Computed values

## Ca2Au3ZnSi4 in P-4m2
r2SCAN results
DOS(E$_F$) (with SOC): 0.26 per eV per atom

## Rb$_2$NaCoF$_6$ (110) surface in Immm, terminated by F over 2 Rb, from the bulk band edges
r2SCAN+U results
surface IP: 6.51 eV

## Fe2InB2 in Cmmm
HSE06 results
remark: not the ground state
density of electronic states g(E) within roughly 0.2 eV on either side of the Fermi level: 0.152 states/eV per atom
spin polarization ratio near the Fermi energy: -9.18 %
maximum site-projected spin moment: 2.053 Bohr magnetons

## YScB4 in P6/mmm
r2SCAN results
density ρ: 4.433 g/cc
average nearest-neighbour interatomic distance: 2.112 Å
lattice parameter a: 3.215 Å
c-axis length: 7.409 Å
average distance from the Sc site to its 12 nearest neighbors: 2.543 Å

## Sr$_2$ZrO$_4$ in Pbca
r2SCAN results
remark: without LO-TO splitting
highest optical phonon frequency at Γ: 781 cm⁻¹

## Ni$_5$IrZn$_4$ in P4/mmm
r2SCAN results
unscreened plasma energy of the conduction electrons: 5.21 eV
lowest of the three principal unscreened plasma energies: 5.11 eV
lowest plasmon excitation energy: 12.76 eV
localized surface plasmon resonance quality factor −ε$_1$/ε$_2$ at 633 nm: 0.47
solar absorptance α$_s$ (opaque): 33 %
VLT (10 nm film): 25 %

## amorphous ZnSnO3, Ga on Zn's site, mean over sites
r2SCAN results
remark: the same calculation in HSE06 failed its lab check; a learned potential made the glass; only 1 of 6 sites gave a value
(+/−) transition level above the valence band: 2.12 eV

## ordered Sr$_{0.5}$Ca$_{0.5}$Mg$_{15}$O$_{16}$ in P4/mmm
HSE06 results
calculated band gap with SOC: 6.17 eV

## anatase (TiO$_2$), magnesium interstitial ($\mathrm{Mg_{i}}$), under the most favorable growth conditions for the defect
r2SCAN with HSE06 band edges results
remark: further charges may be stable
E$_f$(q = +2, E$_F$ = E$_{VBM}$): -6.13 eV
E$_f$(q = +1, E$_F$ = E$_{VBM}$): -2.51 eV
E$_f$(q = 0, E$_F$ = E$_{VBM}$): 1.12 eV

## Cu$_3$B$_2$P$_2$O$_9$(HPO$_4$)(OH)$_2$ in Cc
r2SCAN results
C$_{46}$: 1.0 GPa

## La$_2$YAl$_3$ in Cmmm
r2SCAN results
g(E$_F$): 0.33 per eV per atom

## Y$_5$Ge$_{1.5}$In$_{1.5}$ in P6$_3$/mcm, randomly substituted solid solution
r2SCAN results
mixing energy per atom (ΔE$_{mix}$): 10.5 meV/atom
regular-solution interaction parameter: 0.112 eV per shared site
density ρ: 5.52 g/cc
excess volume relative to Vegard's law: 0.2 %

## Fe$_3$CoNi$_2$ in P4/mmm
LDA results
total magnetic moment per atom: 1.48 Bohr magnetons per atom

## P$_3$Se$_3$O$_2$ in I4/mmm
rev-vdW-DF2 results
average volume per atom: 16.3 Å³ per atom

## Ba2Ru3O8 in C2/m
r2SCAN results
remark: without LO-TO splitting
highest optical phonon frequency at Γ: 617 cm⁻¹

## ScRh$_4$ in I4/m
r2SCAN results
real permittivity ε′ at 633 nm: -14
Im(ε) at 633 nm: 40

## C14H14Cu2I2N4 in P-1
r2SCAN+rVV10 results
C$_{24}$: 1.8 GPa
C$_{25}$: -5.6 GPa
C$_{26}$: 2.7 GPa
C$_{34}$: -1.8 GPa
C$_{35}$: 10.3 GPa
C$_{36}$: -1.6 GPa

## SrThBr$_6$ in Pmma, strontium-on-thorium antisite defect (SrTh)
r2SCAN+rVV10 with HSE06 band edges results
remark: further charges may be stable
300 K emission peak width (FWHM) for capture of a CBM electron by the -1 charge state: 0.61 eV

## La$_3$Ru$_2$Cu$_4$ in C2/m
r2SCAN results
average volume per atom: 20.8 Å³ per atom

## cubic Si (100)/cubic InAs (100) heterostructure
r2SCAN+rVV10 with HSE06 band edges results
conduction-band offset (Si minus InAs): 0.818 eV

## LaPd$_4$Au$_2$ in I4/mmm
r2SCAN results
C$_{11}$: 175 GPa
C$_{12}$: 142 GPa
C$_{13}$: 106 GPa
C$_{33}$: 198 GPa
C$_{44}$: 33.8 GPa
C$_{66}$: 52.2 GPa

## RbLaMgBr$_6$ in P$\bar{3}$1c
r2SCAN+rVV10 shifted to the HSE06 gap results
static refractive index n(0): 1.73
electronic contribution to the dielectric constant: 2.98
refractive index at 589 nm: 1.76
long-wavelength Δn: 0.030
birefringence (λ = 589 nm): 0.033
reciprocal dispersive power: 34

## CsLiBaBr$_4$ in P2$_1$/m
r2SCAN+rVV10 results
zz component of the Cs electric-field-gradient tensor in its principal axis system: 3.36 ×10²¹ V/m²
quadrupole asymmetry parameter for cesium: 0.90
magnitude of the Cs quadrupole coupling constant: 0.278 MHz
highest-frequency Cs NQR line: 0.054 MHz
zz component of the Li electric-field-gradient tensor in its principal axis system: -0.036 ×10²¹ V/m²
quadrupole asymmetry parameter for lithium: 0.89

## ZnAlAsSe in R3m, (11-20) surface
r2SCAN+rVV10 results
surface IP: 5.79 eV